DFT results

Crystal  Space group  Method  Result
orthorhombic ScFeB4  Pbam  r²SCAN  unscreened plasma frequency 2.66 eV; Fermi velocity v_F (rms) 3.19 ×10⁵ m/s; ρλ 24.5 ×10⁻¹⁶ Ω m²; minimum unscreened plasma frequency 2.51 eV; highest plasma frequency ω_p in any direction 2.79 eV; ρ × λ (best axis) 23.3 ×10⁻¹⁶ Ω m²
cubic Ag12Sb4S13  I-43m  r²SCAN  unscreened plasma frequency 0.96 eV; Fermi velocity v_F (rms) 0.89 ×10⁵ m/s; ρλ 54.2 ×10⁻¹⁶ Ω m²
monoclinic Nb2Se3  C2/m  r2SCAN+rVV10  unscreened plasma frequency 1.05 eV; Fermi velocity v_F (rms) 2.52 ×10⁵ m/s; ρλ 126 ×10⁻¹⁶ Ω m²; minimum unscreened plasma frequency 0.61 eV; highest plasma frequency ω_p in any direction 1.31 eV; ρ × λ (best axis) 86.7 ×10⁻¹⁶ Ω m²
tetragonal Pt6Cu2In  P42/mnm  r²SCAN  unscreened plasma frequency 3.76 eV; Fermi velocity v_F (rms) 4.02 ×10⁵ m/s; ρλ 15.4 ×10⁻¹⁶ Ω m²; minimum unscreened plasma frequency 3.70 eV; highest plasma frequency ω_p in any direction 3.87 eV; ρ × λ (best axis) 13.2 ×10⁻¹⁶ Ω m²
tetragonal SrPd4In8  I4/mmm  r²SCAN  unscreened plasma frequency 4.53 eV; Fermi velocity v_F (rms) 7.05 ×10⁵ m/s; ρλ 18.0 ×10⁻¹⁶ Ω m²; minimum unscreened plasma frequency 4.08 eV; highest plasma frequency ω_p in any direction 4.73 eV; ρ × λ (best axis) 16.8 ×10⁻¹⁶ Ω m²
Sc2Pt9Ag  P4/mmm  r²SCAN  unscreened plasma frequency 4.81 eV; Fermi velocity v_F (rms) 4.00 ×10⁵ m/s; ρλ 9.59 ×10⁻¹⁶ Ω m²; minimum unscreened plasma frequency 3.76 eV; highest plasma frequency ω_p in any direction 5.26 eV; ρ × λ (best axis) 8.36 ×10⁻¹⁶ Ω m²
hexagonal TaPtCu  P-6m2  r²SCAN  unscreened plasma frequency 6.09 eV; Fermi velocity v_F (rms) 6.21 ×10⁵ m/s; ρλ 8.56 ×10⁻¹⁶ Ω m²; minimum unscreened plasma frequency 5.46 eV; highest plasma frequency ω_p in any direction 7.19 eV; ρ × λ (best axis) 6.26 ×10⁻¹⁶ Ω m²
tetragonal Ba2AgGa  P4/mmm  r²SCAN  unscreened plasma frequency 3.61 eV; Fermi velocity v_F (rms) 5.70 ×10⁵ m/s; ρλ 22.7 ×10⁻¹⁶ Ω m²; minimum unscreened plasma frequency 3.50 eV; highest plasma frequency ω_p in any direction 3.82 eV; ρ × λ (best axis) 20.5 ×10⁻¹⁶ Ω m²
tetragonal Ni5Rh4  I4/mmm  r²SCAN  unscreened plasma frequency 5.15 eV; Fermi velocity v_F (rms) 3.77 ×10⁵ m/s; ρλ 9.04 ×10⁻¹⁶ Ω m²; minimum unscreened plasma frequency 4.94 eV; highest plasma frequency ω_p in any direction 5.54 eV; ρ × λ (best axis) 7.53 ×10⁻¹⁶ Ω m²
monoclinic Nb2SbO6  C2/c  r²SCAN  unscreened plasma frequency 1.03 eV; Fermi velocity v_F (rms) 2.08 ×10⁵ m/s; ρλ 103 ×10⁻¹⁶ Ω m²; minimum unscreened plasma frequency 0.63 eV; highest plasma frequency ω_p in any direction 1.39 eV; ρ × λ (best axis) 61.6 ×10⁻¹⁶ Ω m²
Zr3Rh4As4  Pm  r²SCAN  unscreened plasma frequency 1.89 eV; Fermi velocity v_F (rms) 1.90 ×10⁵ m/s; ρλ 28.9 ×10⁻¹⁶ Ω m²; minimum unscreened plasma frequency 1.39 eV; highest plasma frequency ω_p in any direction 2.42 eV; ρ × λ (best axis) 19.6 ×10⁻¹⁶ Ω m²
SrNiSn4  Cmcm  r²SCAN  unscreened plasma frequency 4.71 eV; Fermi velocity v_F (rms) 6.44 ×10⁵ m/s; ρλ 15.4 ×10⁻¹⁶ Ω m²; minimum unscreened plasma frequency 4.47 eV; highest plasma frequency ω_p in any direction 4.88 eV; ρ × λ (best axis) 14.3 ×10⁻¹⁶ Ω m²
Y3Cu2Ag4  C2/m  r²SCAN  unscreened plasma frequency 4.40 eV; Fermi velocity v_F (rms) 4.76 ×10⁵ m/s; ρλ 13.3 ×10⁻¹⁶ Ω m²; minimum unscreened plasma frequency 3.05 eV; highest plasma frequency ω_p in any direction 5.17 eV; ρ × λ (best axis) 10.6 ×10⁻¹⁶ Ω m²
delta-AuSn  P63/mmc  r²SCAN  unscreened plasma frequency 7.35 eV; Fermi velocity v_F (rms) 12.1 ×10⁵ m/s; ρλ 11.3 ×10⁻¹⁶ Ω m²; minimum unscreened plasma frequency 6.72 eV; highest plasma frequency ω_p in any direction 7.65 eV; ρ × λ (best axis) 10.5 ×10⁻¹⁶ Ω m²
LaScRhSi2  I-4m2  r²SCAN  unscreened plasma frequency 3.01 eV; Fermi velocity v_F (rms) 3.47 ×10⁵ m/s; ρλ 20.5 ×10⁻¹⁶ Ω m²; minimum unscreened plasma frequency 2.62 eV; highest plasma frequency ω_p in any direction 3.19 eV; ρ × λ (best axis) 19.4 ×10⁻¹⁶ Ω m²
hexagonal SrCuAg  P-6m2  r²SCAN  unscreened plasma frequency 5.24 eV; Fermi velocity v_F (rms) 8.54 ×10⁵ m/s; ρλ 15.7 ×10⁻¹⁶ Ω m²; minimum unscreened plasma frequency 4.26 eV; highest plasma frequency ω_p in any direction 5.67 eV; ρ × λ (best axis) 13.6 ×10⁻¹⁶ Ω m²
monoclinic LaMg9Zn3  C2/m  r²SCAN  unscreened plasma frequency 4.33 eV; Fermi velocity v_F (rms) 6.88 ×10⁵ m/s; ρλ 19.6 ×10⁻¹⁶ Ω m²; minimum unscreened plasma frequency 3.55 eV; highest plasma frequency ω_p in any direction 5.48 eV; ρ × λ (best axis) 13.3 ×10⁻¹⁶ Ω m²
LaTe2  P4/nmm  r2SCAN+rVV10  unscreened plasma frequency 4.69 eV; Fermi velocity v_F (rms) 12.5 ×10⁵ m/s; ρλ 28.8 ×10⁻¹⁶ Ω m²; minimum unscreened plasma frequency 0.28 eV; highest plasma frequency ω_p in any direction 5.74 eV; ρ × λ (best axis) 19.3 ×10⁻¹⁶ Ω m²
tetragonal YMn2P2  I4/mmm  r²SCAN  unscreened plasma frequency 2.41 eV; Fermi velocity v_F (rms) 2.56 ×10⁵ m/s; ρλ 23.8 ×10⁻¹⁶ Ω m²; minimum unscreened plasma frequency 2.38 eV; highest plasma frequency ω_p in any direction 2.47 eV; ρ × λ (best axis) 22.0 ×10⁻¹⁶ Ω m²
trigonal Y2Rh12Si7  P-3  r²SCAN  unscreened plasma frequency 2.46 eV; Fermi velocity v_F (rms) 3.44 ×10⁵ m/s; ρλ 29.8 ×10⁻¹⁶ Ω m²; minimum unscreened plasma frequency 2.18 eV; highest plasma frequency ω_p in any direction 2.95 eV; ρ × λ (best axis) 21.8 ×10⁻¹⁶ Ω m²
orthorhombic Ta3MoCo2  Fmm2  r²SCAN  unscreened plasma frequency 3.20 eV; Fermi velocity v_F (rms) 2.71 ×10⁵ m/s; ρλ 14.0 ×10⁻¹⁶ Ω m²; minimum unscreened plasma frequency 3.04 eV; highest plasma frequency ω_p in any direction 3.36 eV; ρ × λ (best axis) 12.8 ×10⁻¹⁶ Ω m²
monoclinic Ca8Mg2Ag  C2/m  r²SCAN  unscreened plasma frequency 3.23 eV; Fermi velocity v_F (rms) 3.57 ×10⁵ m/s; ρλ 18.7 ×10⁻¹⁶ Ω m²; minimum unscreened plasma frequency 3.10 eV; highest plasma frequency ω_p in any direction 3.37 eV; ρ × λ (best axis) 18.0 ×10⁻¹⁶ Ω m²
CsCl-type YAu  -  r²SCAN  unscreened plasma frequency 5.60 eV; Fermi velocity v_F (rms) 7.38 ×10⁵ m/s; ρλ 12.0 ×10⁻¹⁶ Ω m²
PtAg3Au4  I4/mmm  r²SCAN  unscreened plasma frequency 6.76 eV; Fermi velocity v_F (rms) 10.3 ×10⁵ m/s; ρλ 11.5 ×10⁻¹⁶ Ω m²; minimum unscreened plasma frequency 6.71 eV; highest plasma frequency ω_p in any direction 6.87 eV; ρ × λ (best axis) 11.2 ×10⁻¹⁶ Ω m²
Cr6CN  P-1  r²SCAN  unscreened plasma frequency 0.71 eV; Fermi velocity v_F (rms) 1.14 ×10⁵ m/s; ρλ 132 ×10⁻¹⁶ Ω m²; minimum unscreened plasma frequency 0.62 eV; highest plasma frequency ω_p in any direction 0.81 eV; ρ × λ (best axis) 116 ×10⁻¹⁶ Ω m²
orthorhombic CaLaCo  Cmcm  r²SCAN  unscreened plasma frequency 1.71 eV; Fermi velocity v_F (rms) 2.19 ×10⁵ m/s; ρλ 40.3 ×10⁻¹⁶ Ω m²; minimum unscreened plasma frequency 1.56 eV; highest plasma frequency ω_p in any direction 1.79 eV; ρ × λ (best axis) 37.9 ×10⁻¹⁶ Ω m²
tetragonal Sc3Au2Ga  P4/mmm  r²SCAN  unscreened plasma frequency 4.18 eV; Fermi velocity v_F (rms) 4.82 ×10⁵ m/s; ρλ 14.2 ×10⁻¹⁶ Ω m²; minimum unscreened plasma frequency 3.55 eV; highest plasma frequency ω_p in any direction 4.47 eV; ρ × λ (best axis) 13.4 ×10⁻¹⁶ Ω m²
Pd8SnAs2  C2/m  r²SCAN  unscreened plasma frequency 4.29 eV; Fermi velocity v_F (rms) 5.16 ×10⁵ m/s; ρλ 14.6 ×10⁻¹⁶ Ω m²; minimum unscreened plasma frequency 3.87 eV; highest plasma frequency ω_p in any direction 4.59 eV; ρ × λ (best axis) 13.6 ×10⁻¹⁶ Ω m²
monoclinic LiO2  P21/c  r²SCAN  unscreened plasma frequency 0.28 eV; Fermi velocity v_F (rms) 0.76 ×10⁵ m/s; ρλ 503 ×10⁻¹⁶ Ω m²; minimum unscreened plasma frequency 0.23 eV; highest plasma frequency ω_p in any direction 0.32 eV; ρ × λ (best axis) 409 ×10⁻¹⁶ Ω m²
tetragonal NbPdAu  I4mm  r²SCAN  unscreened plasma frequency 5.88 eV; Fermi velocity v_F (rms) 5.68 ×10⁵ m/s; ρλ 8.49 ×10⁻¹⁶ Ω m²; minimum unscreened plasma frequency 5.01 eV; highest plasma frequency ω_p in any direction 6.27 eV; ρ × λ (best axis) 7.62 ×10⁻¹⁶ Ω m²
La2IrGa  P21/m  r²SCAN  unscreened plasma frequency 3.20 eV; Fermi velocity v_F (rms) 3.56 ×10⁵ m/s; ρλ 18.4 ×10⁻¹⁶ Ω m²; minimum unscreened plasma frequency 2.72 eV; highest plasma frequency ω_p in any direction 3.90 eV; ρ × λ (best axis) 13.5 ×10⁻¹⁶ Ω m²
tetragonal Sc3MgRh2  P4/mmm  r²SCAN  unscreened plasma frequency 4.14 eV; Fermi velocity v_F (rms) 4.98 ×10⁵ m/s; ρλ 15.2 ×10⁻¹⁶ Ω m²; minimum unscreened plasma frequency 3.63 eV; highest plasma frequency ω_p in any direction 4.37 eV; ρ × λ (best axis) 14.0 ×10⁻¹⁶ Ω m²